Simulation summary

Cd3ZnTe4 (space group P-43m) | CHGNet 0.3.0 (machine-learned potential) | unit-cell volume (8 atoms) 276.4 Å³
trigonal Al<sub>2</sub>SeS (space group No. 164) | PBEsol+D3 | unit-cell volume 179.9 Å³ | number of formula units Z 2
tetragonal CrPt<sub>2</sub> (space group No. 139) | OFR2 | unit-cell volume (Z = 2) 85.08 Å³
27H-SiC (space group P3m1) | Tersoff (force field) | unit-cell volume (Z = 27) 529.1 Å³
C15 ZrV<sub>2</sub> (space group No. 227) | GGA-PBEsol | unit-cell volume (24 atoms) 383.3 Å³
tetragonal CrPt<sub>4</sub>NiP (space group No. 123) | PET-OMat-S (machine-learned potential) | unit-cell volume (7 atoms) 102.1 Å³ | volume per atom 14.58 Å³
monoclinic (NH<sub>4</sub>)<sub>2</sub>Fe(SO<sub>4</sub>)<sub>2</sub>·6H<sub>2</sub>O (space group No. 14) | r2SCAN+U+rVV10 | unit-cell volume 665.3 Å³ | number of atoms in the cell 78
SnV2O5 (space group C2/c) | r2SCAN+U+rVV10 | unit-cell volume 344.3 Å³ | number of atoms in the cell 32
trigonal Zn<sub>3</sub>MnS<sub>4</sub> (space group No. 156) | r²SCAN | unit-cell volume 160.3 Å³ | number of atoms in the cell 8 | volume per atom 20.04 Å³
cubic HfOsIrAl (space group No. 216) | r²SCAN | unit-cell volume 245.5 Å³ | number of formula units Z 4 | volume per atom 15.34 Å³
tetragonal In<sub>3</sub>O<sub>4</sub>Cl (space group No. 123) | GGA-PBEsol | unit-cell volume 123.1 Å³ | number of atoms in the cell 8 | volume per atom 15.38 Å³
cesium tin(IV) iodide double perovskite | PET-MAD-S 1.6 (machine-learned potential) | unit-cell volume (36 atoms) 1617 Å³
Sc8Au6InGa (space group C2/m) | r²SCAN | unit-cell volume (32 atoms) 631.5 Å³
orthorhombic AlVMoO<sub>7</sub> (space group No. 62) | r²SCAN | unit-cell volume (40 atoms) 561.2 Å³ | volume per atom 14.03 Å³
cubic LiTiIrSn (space group No. 216) | MACE-MPA-0 (machine-learned potential) | unit-cell volume 250.1 Å³ | number of formula units Z 4
Ca3Co2O6 (space group R-3c) | r²SCAN | unit-cell volume (hexagonal axes, 66 atoms) 733.9 Å³
tetragonal Na<sub>2</sub>LiGaI<sub>4</sub> (space group No. 139) | SCAN | unit-cell volume 521.4 Å³ | number of formula units Z 2 | volume per atom 32.59 Å³
cubic MnTiF<sub>6</sub> (manganese hexafluorotitanate) (space group No. 225) | GGA-PBEsol | unit-cell volume (32 atoms) 493.4 Å³
rhombohedral NaMg<sub>2</sub>Cd<sub>2</sub>P<sub>3</sub> (space group No. 166) | GGA-PBEsol | unit-cell volume (hexagonal axes, 24 atoms) 519.7 Å³
monoclinic AcNpO<sub>4</sub> (space group No. 15) | r²SCAN | unit-cell volume 377.0 Å³ | number of formula units Z 4
orthorhombic RhAs (rhodium monoarsenide) (space group No. 62) | r²SCAN | unit-cell volume (8 atoms) 124.9 Å³ | volume per atom 15.61 Å³
rhombohedral KRhS<sub>2</sub> (space group No. 160) | HSEsol+SOC | unit-cell volume (hexagonal axes) 232.6 Å³ | number of atoms in the cell 12
monoclinic Hg<sub>2</sub>MoO<sub>4</sub> (mercurous molybdate) (space group No. 13) | r2SCAN+D4 | unit-cell volume 265.9 Å³ | number of formula units Z 2
K2ZrPoO6 (space group Fm-3m) | SCAN | unit-cell volume (40 atoms) 557.9 Å³